Formula & Symmetry & Method & Result & experimental value \\
\hline
KCd2 & #191 & r2SCAN & ρ_calc 4.43 g/cc; DOS(E_F) 0.55 per eV per atom & - \\
Au2Ge5Te6Se2 & #164 & r2SCAN & ρ_calc 7.28 g/cc; atomisation energy per atom 3.03 eV/atom; DOS(E_F) 0.49 per eV per atom & - \\
Sc3UN4 & #139 & r2SCAN & ρ_calc 7.26 g/cc; E_compound − E_competing phases 47 meV per atom; atomisation energy per atom 6.55 eV/atom; DOS(E_F) 0.45 per eV per atom & - \\
PbTiGeO5 & Aem2 & r2SCAN & ρ_calc 5.32 g/cc; E_compound − E_competing phases 106 meV per atom; atomisation energy per atom 5.37 eV/atom & - \\
La2SeS2 & #62 & r2SCAN & ρ_calc 5.27 g/cc; E_compound − E_competing phases 28 meV per atom; atomisation energy per atom 5.70 eV/atom & - \\
Na5Ag2F8 & Immm & r2SCAN & ρ_calc 3.97 g/cc; atomisation energy per atom 3.58 eV/atom; DOS(E_F) 0.06 per eV per atom & - \\
Co(ClO4)2 & R-3 & r2SCAN+rVV10 & ρ_calc 3.11 g/cc; E_compound − E_competing phases 193 meV per atom; atomisation energy per atom 2.96 eV/atom & Co(ClO4)2 (R-3m): density 2.95 g/cm³ \\
RbLi2AlF6 & #148 & r2SCAN & ρ_calc 2.89 g/cc; atomisation energy per atom 4.74 eV/atom & - \\
BaCaSi & Pnma & r2SCAN+rVV10 & ρ_calc 3.49 g/cc; E_compound − E_competing phases -38 meV per atom; atomisation energy per atom 3.64 eV/atom & - \\
α-zinc dichloride & - & rev-vdW-DF2 & ρ_calc 3.07 g/cc; E_compound − E_competing phases -665 meV per atom & density 2.91 g/cm³ (α) \\
phosphorus pentabromide & #194 & optB86b-vdW & ρ_calc 3.80 g/cc; E_compound − E_competing phases 139 meV per atom & PBr5 (orthorhombic, Pbcm): density 3.46 g/cm³ (293 K) \\
technetium tetrafluoride & #64 & r2SCAN+rVV10 & ρ_calc 4.66 g/cc; E_compound − E_competing phases 46 meV per atom; atomisation energy per atom 4.38 eV/atom & - \\
iron thiogallate & #121 & r2SCAN+rVV10 & ρ_calc 3.73 g/cc; E_compound − E_competing phases -15 meV per atom; atomisation energy per atom 4.08 eV/atom & - \\
CuNiF6 & #148 & r2SCAN+U & ρ_calc 4.37 g/cc; E_compound − E_competing phases 21 meV per atom & - \\
delafossite CuScO2 & R-3m & r2SCAN & ρ_calc 4.57 g/cc & - \\
YNi3Al2 & P6/mmm & PBE & ρ_calc 5.85 g/cc; E_compound − E_competing phases -10 meV per atom; atomisation energy per atom 4.84 eV/atom; DOS(E_F) 0.55 per eV per atom & - \\
K2LiNi3O8 & Pm & r2SCAN+U & ρ_calc 3.77 g/cc; E_compound − E_competing phases 92 meV per atom & - \\
aluminium selenide & #9 & r2SCAN & ρ_calc 3.81 g/cc; E_compound − E_competing phases -44 meV per atom; atomisation energy per atom 3.96 eV/atom & density 3.91 g/cm³ (monoclinic); Al2Se3 (phase not stated): cohesive energy 3.93 eV per atom (heats of formation) \\
CsKPa2Se6 & #225 & r2SCAN+rVV10 & ρ_calc 5.60 g/cc; atomisation energy per atom 4.75 eV/atom & - \\
RbCu4SeS2 & Cmcm & r2SCAN+rVV10 & ρ_calc 5.04 g/cc; atomisation energy per atom 3.73 eV/atom; DOS(E_F) 0.297 per eV per atom & - \\
CaBiF7 & #63 & r2SCAN & ρ_calc 3.85 g/cc; E_compound − E_competing phases 23 meV per atom; atomisation energy per atom 3.91 eV/atom & - \\
YCuZnP2 & #156 & r2SCAN & ρ_calc 5.25 g/cc; E_compound − E_competing phases -30 meV per atom; atomisation energy per atom 4.17 eV/atom & - \\
LaPtGe & #109 & r2SCAN & ρ_calc 9.76 g/cc; atomisation energy per atom 5.70 eV/atom; DOS(E_F) 0.57 per eV per atom & - \\
Li2CoCl4 & #65 & r2SCAN+U+rVV10 & ρ_calc 2.74 g/cc; E_compound − E_competing phases 1 meV per atom & - \\
double perovskite LiLa2TaO6 & - & r2SCAN & ρ_calc 7.21 g/cc; E_compound − E_competing phases 3 meV per atom; atomisation energy per atom 6.84 eV/atom & - \\
YRe3B2 & #191 & r2SCAN & ρ_calc 13.42 g/cc; E_compound − E_competing phases 185 meV per atom; atomisation energy per atom 6.74 eV/atom; DOS(E_F) 0.62 per eV per atom & - \\
SnAs2S & #31 & r2SCAN+rVV10 & ρ_calc 5.19 g/cc; E_compound − E_competing phases 8 meV per atom; atomisation energy per atom 3.42 eV/atom & - \\
K2Cu2Cd(CN)6 & C2/m & r2SCAN & ρ_calc 2.51 g/cc; atomisation energy per atom 4.91 eV/atom & - \\
CaAlGe & #194 & r2SCAN & ρ_calc 3.44 g/cc; E_compound − E_competing phases 17 meV per atom; atomisation energy per atom 3.73 eV/atom; DOS(E_F) 0.20 per eV per atom & - \\
β-potassium ditelluride & - & r2SCAN+rVV10 & ρ_calc 3.41 g/cc; E_compound − E_competing phases 17 meV per atom; atomisation energy per atom 2.71 eV/atom & - \\
HfTa4N3 & #166 & PBE & ρ_calc 14.95 g/cc; E_compound − E_competing phases 95 meV per atom; atomisation energy per atom 7.85 eV/atom; DOS(E_F) 0.50 per eV per atom & - \\
Rb6OBr2 & #225 & r2SCAN+rVV10 & ρ_calc 2.99 g/cc; E_compound − E_competing phases 141 meV per atom; atomisation energy per atom 2.33 eV/atom & - \\